DFT results

r2SCAN predicts that SrInSn4 in Immm has a formation energy of -0.27 eV per atom.
r2SCAN with HSE06 band edges gives In2AsP(001) with a Ni2In overlayer (remark: this method failed its lab check) an electron barrier of -0.02 eV and a hole barrier of 0.77 eV.